{"compound": "silicon dioxide", "space_group": "C2/m", "method": "BEEF-vdW", "volume of the conventional unit cell [Å³]": 1644, "number of formula units Z": 32, "volume per atom [Å³]": 17.12}
{"compound": "Sn2Cd2SSe3", "space_group": "Pm", "method": "rev-vdW-DF2", "cell volume [Å³]": 196.9, "number of atoms in the cell": 8}
{"compound": "Mn2RuAl3", "space_group": "P4/mmm", "method": "HSE06", "unit cell volume (6 atoms) [Å³]": 86.96}
{"compound": "In2PaI4Cl2", "space_group": "C2/m", "method": "r2SCAN+rVV10", "unit cell volume (Z = 2) [Å³]": 684.9}
{"compound": "BiOI", "space_group": "Pnma", "method": "PBE+D3(BJ)", "volume of the unit cell (12 atoms) [Å³]": 302.3, "volume per atom [Å³]": 25.19}
{"compound": "cuprous phosphate", "space_group": "P-3m1", "method": "r2SCAN+D3(BJ)", "unit-cell volume (Z = 2) [Å³]": 176.7}
{"compound": "Cd2HfTiO6", "space_group": "R3", "method": "r2SCAN", "unit cell volume (hexagonal axes) [Å³]": 375.4, "number of atoms in the cell": 30}
{"compound": "NiPt5Al2", "space_group": "I4/mmm", "method": "EAM (force field)", "volume of the unit cell [Å³]": 231.6, "number of atoms in the cell": 16}